First-principles data

| formula | space group | system | theory | remark | result |
|---|---|---|---|---|---|
| tetragonal gadolinium molybdate | - | - | r²SCAN | - | magnetic moment per atom 0.00 μB/atom |
| (101) BaAl2Si2 surface | Pnma, no. 62 | Al termination above Si, Si, Al and Si | r²SCAN | - | work function Φ 4.26 eV |
| Ba3Te2O9 | P6_3/mmc, no. 194 | yttrium substitutional on barium (YBa), Wyckoff 4f, x = 1/3, y = 2/3, z = 0.56 | r²SCAN with HSE06 band edges | - | number of unpaired electrons per defect of charge +1 0.00; number of unpaired electrons per defect of charge 0 1; number of unpaired electrons per defect of charge -1 0.00 |
| (112) Fe3Al2Si4 surface | Cmcm, no. 63 | NSP calculation | r²SCAN | - | E_surf 2.02 J/m² |
| amorphous La23.3Hf16.9O41.9N17.9 | - | - | r²SCAN+rVV10 | a learned potential made the glass | harmonic vibrational heat capacity per unit mass at 500 K 0.320 kJ/(kg K); harmonic vibrational heat capacity per unit mass at 600 K 0.328 kJ/(kg K) |
| Ba2AlRuO6 | Fm-3m, no. 225 | - | r²SCAN | - | energy above the convex hull 28 meV/atom; cohesive energy Ec 5.63 eV per atom; crystallographic density Dx 6.73 g/cm3 |
| La4NiIn | P2_1/m, no. 11 | - | r²SCAN | - | In local moment -0.04 Bohr magnetons |
| Mn2STe | Pmc21 | - | GGA-PBEsol | - | magnetic moment per atom 2.43 μB/atom |